DFT results

Mg2OS [Pmmn, No. 59], under an applied pressure of 4 GPa
functional: DFT-HSE06
calculated bandgap: 4.33 eV

SrAgIn2 [R3m, No. 160]
functional: DFT-r2SCAN
Sr 4d contribution to N(EF) in states per eV per Sr atom: 0.38
Ag 4d contribution to N(EF) in states per eV per Ag atom: 0.044
In 5s contribution to N(EF) in states per eV per In atom: 0.054
In 5p contribution to N(EF) in states per eV per In atom: 0.39

C7H4F2O2 [P21/c]
functional: r²SCAN+rVV10 shifted to the HSE06 gap
refractive index in the long-wavelength limit: 1.74
high-frequency relative permittivity: 3.03
refractive index at 589 nm: 1.79
optical anisotropy Δn in the long-wavelength limit: 0.307
optical birefringence at 589 nm: 0.344
Vd: 20

zinc-blende GaP, substitutional oxygen impurity at the phosphorus site
functional: DD-RSH-CAM
zero-phonon energy for hole capture at a centre of charge 0: 1.33 eV

C13H17Cl2NO [P2_1, No. 4]
functional: r²SCAN+rVV10
calculated bandgap: 4.15 eV

Ta3N5 [Cmcm], Fe on Ta's site, site 8f at 0 0.13 0.56
functional: r²SCAN with HSE06 band edges
remark: further charges may be stable
(1-/2-) CTL above the VBM: 1.23 eV
(1-/2-) CTL below the CBM: 1.01 eV

La3Pd2Pt7 [R-3m, No. 166]
functional: DFT-r2SCAN
density of states at the Fermi energy: 0.69 per eV per atom

CaLaPd2P2 [P-3m1]
functional: DFT-r2SCAN
imaginary part of the dielectric constant due to interband transitions at 3 eV: 8.5
imaginary part of the dielectric constant due to interband transitions at 5 eV: 7.2